Calculated properties

r²SCAN+rVV10 with HSE06 band edges gives RuSb2(010) [Pnnm] contacted by NiAl(110) [Pm-3m] (remark: this method failed a lab check: a barrier's change between two metals on one substrate) an E_c − E_F at the interface of -0.09 eV and an E_F − E_v at the interface of 0.61 eV.
r²SCAN+rVV10 with HSE06 band edges gives CrN(100) [Fm-3m] contacted by LaCu2(10-11) [P6/mmm] (remark: this method failed a lab check: a barrier's change between two metals on one substrate) an E_c − E_F at the interface of 0.51 eV and an E_F − E_v at the interface of 1.11 eV.
r²SCAN with HSE06 band edges gives a Rh/ZnTe(110) Schottky junction (remark: this method failed a lab check: a barrier's change between two contacts on one III–V crystal; this method failed a lab check: a barrier's change between two nitrides or other such compounds on Si or Ge) an E_c − E_F at the interface of 1.21 eV and an E_F − E_v at the interface of 0.75 eV.
r²SCAN+rVV10 with HSE06 band edges predicts that SrS(100) [Fm-3m] contacted by LaPd3(100) [Pm-3m] (remark: this method failed a lab check: a barrier's change between two metals on one substrate) has an E_c − E_F at the interface of 0.755 eV and an E_F − E_v at the interface of 2.66 eV.
r²SCAN with HSE06 band edges gives La3Sn7 on Si(001) (remark: this method failed its lab check) an E_c − E_F at the interface of 0.31 eV and an E_F − E_v at the interface of 0.81 eV.
r²SCAN with HSE06 band edges predicts that Co2Si on Si(001), with segregated Bi (remark: this method failed its lab check) has an E_c − E_F at the interface of 0.46 eV and an E_F − E_v at the interface of 0.66 eV.
r²SCAN+rVV10 with HSE06 band edges predicts that ZrMo2O8(001) [C2/c] contacted by Pt(110) [Fm-3m] (remark: this method failed a lab check: a barrier's change between two metals on one substrate) has an E_c − E_F at the interface of 0.67 eV and an E_F − E_v at the interface of 3.66 eV.
r²SCAN+rVV10 with HSE06 band edges predicts that 1L-MoTe2 supported on TaN(110) (remark: this method failed a lab check: a barrier's change between two contacts, against spectra) has an E_c − E_F at the interface of 0.439 eV and an E_F − E_v at the interface of 0.937 eV.